At the r2SCAN with HSE06 band edges level, aluminum nitride (000-1) covered by niobium (remark: this method failed its lab check) shows an n-type Schottky barrier height of 0.67 eV and a p-type Schottky barrier height of 4.94 eV.

At the r2SCAN with HSE06 band edges level, AlGaN2(000-1) covered by Rh2Si (remark: this method failed its lab check) shows an n-type Schottky barrier height of 2.02 eV and a p-type Schottky barrier height of 2.16 eV.

According to r2SCAN with hybrid band edges, amorphous B1O0.6N0.6 on monolayer WS2 (remark: a learned potential made the glass; this method failed its lab check) has an electron injection barrier of 2.355 eV and a hole injection barrier of 2.454 eV.

At the r2SCAN+rVV10 with HSE06 band edges level, cubic trimolybdenum silicide (110) on top of cubic aluminum arsenide (110) (remark: this method failed a lab check: a barrier's change between two metals on one substrate) shows an n-type Schottky barrier height of 0.83 eV and a p-type Schottky barrier height of 1.15 eV.

At the r2SCAN with HSE06 band edges level, c-BN(110) covered by niobium digermanide (remark: this method failed its lab check) shows an n-type Schottky barrier height of 2.47 eV and a p-type Schottky barrier height of 3.31 eV.

According to r2SCAN with HSE06 band edges, c-BN(001) covered by diplatinum silicide (remark: this method failed its lab check) has an n-type Schottky barrier height of 3.62 eV and a p-type Schottky barrier height of 2.16 eV.

According to r2SCAN+rVV10 with HSE06 band edges, orthorhombic zirconium monosilicide (010) on top of hexagonal BaAgP(0001) (remark: this method failed a lab check: a barrier's change between two metals on one substrate) has an n-type Schottky barrier height of 0.943 eV and a p-type Schottky barrier height of -0.208 eV.

According to r2SCAN+rVV10 with HSE06 band edges, Pnnm Pd2B(010) on Amm2 BaTiO3(010) (remark: this method failed a lab check: a barrier's change between two metals on one substrate) has an n-type Schottky barrier height of 0.15 eV and a p-type Schottky barrier height of 3.36 eV.